YCrO3 (Pnma) (start: r²SCAN) was studied in spin-polarised G0W0@r2SCAN (with r2SCAN+U's spin-orbit coupling added), where its Eg (r²SCAN+G₀W₀+SOC) equals 3.85 eV, its conduction band edge spin splitting (r2SCAN+G0W0 with SOC) equals 0.00 eV and its E(lowest empty d) − E_CBM (G₀W₀/r²SCAN + SOC) equals 0.00 eV.
Within DFT-r2SCAN, monoclinic calcium rhodium fluoride (Ca2RhF8) (#12) is found to have an electron effective mass mn* (density of states) of 7.4 m0, a conduction band effective density of states Nc at 300 K of 5e+20 cm^-3, a ΔE to next CB (same spin) of 2.14 eV, an absolute energy difference between the majority- and minority-spin conduction band edges of 1.90 eV, a hole mass of 20 m0 and a DOS effective mass m*_DOS (holes) of 14 m0.
Within DFT-r2SCAN, tetragonal nickel copper antimonide (Ni9CuSb2) (#123) is found to have a shear modulus of 85.2 GPa, a Young's modulus of 222 GPa, a Poisson's ratio of 0.31, a density of 9.67 g/cm3, a bulk modulus of elasticity of 190 GPa and a universal anisotropy factor AU of 0.32.
Within HSE06 + spin-orbit coupling, electrons in the conduction band of orthorhombic strontium yttrium silver selenide (SrYAgSe3) (#63) is found to have a thermoelectric power (TEP) at 300 K with doping of 1e+18 per cubic centimetre of -456 uV/K, a thermoelectric power (TEP) at 300 K with doping of 1e+19 per cubic centimetre of -262 uV/K, a thermoelectric power (TEP) at 300 K with doping of 1e+20 per cubic centimetre of -101 uV/K and a thermoelectric power (TEP) at 300 K with doping of 1e+21 per cubic centimetre of -29 uV/K.
trigonal lanthanum yttrium palladium arsenide (LaYPd2As2) (#164) was studied in DFT-r2SCAN, where its dNN(Pd–As) equals 2.52 Å, its dNN(Y–Pd) equals 3.07 Å and its dNN(La–As) equals 3.20 Å.
La5CO4 (I4/m) was studied in DFT-r2SCAN, where its average La Bader charge equals 1.59 e, its average C Bader charge equals -2.05 e and its average O Bader charge equals -1.47 e.
Within r2SCAN+rVV10, monoclinic sodium thallium indium bromide (Na2Tl3InBr6) (#12) is found to have an electric field gradient (EFG) Vzz at sodium nuclei of -0.31 ×10²¹ V/m², a ηQ(Na) of 0.49, a modulus of the sodium nuclear quadrupole coupling e²Qq/h of 0.781 MHz, a max. NQR freq. (Na) of 0.406 MHz, an electric field gradient (EFG) Vzz at indium nuclei of 3.19 ×10²¹ V/m² and a ηQ(In) of 0.37.
Within DFT-r2SCAN, rhombohedral ordered In0.25Al0.75BO3 (#155) (evaluated at temperature T = 300 K) is found to have a lattice thermal conductivity of 10 W/m·K, an isotopically pure lattice thermal conductivity of 10 W/m·K, a lattice thermal conductivity κL for 100 nm grains of 6.8 W/m·K, a phonon thermal diffusivity of 3.7 mm²/s, a CV per unit volume of 2.74 MJ/(m³ K) and a mode-heat-capacity-weighted average anharmonic linewidth as a percentage of frequency of 1.1.
triclinic NbSc30GdTe16S32 (#1) was studied in r2SCAN+rVV10, where its theoretical band-gap energy equals 0.42 eV.
Within r2SCAN+rVV10 with HSE06 band edges, P-3m1 SrMg2As2(10-11) on P-421m BaS3(100) is found to have a valence-band offset (film minus the substrate) of 1.50 eV and a conduction-band offset (film minus the substrate) of 0.905 eV.
Within r2SCAN+rVV10, GdPt3Si (P4mm) is found to have a density of 14.50 g/cm3, a decomposition energy (negative if stable) of -38 meV atom⁻¹, a cohesive energy of the solid of 6.62 eV/atom and a DOS at EF of 0.47 per eV per atom.
triclinic calcium magnesium aluminum selenide (CaMg2Al2Se6) (#1) was studied in DFT-r2SCAN, where its frequency of the lowest Γ-point optical mode (negative values denote imaginary frequencies) equals 50.77 cm-1, its direction-averaged optical dielectric constant equals 4.522 and its isotropically averaged refractive index n(λ → ∞) equals 2.126.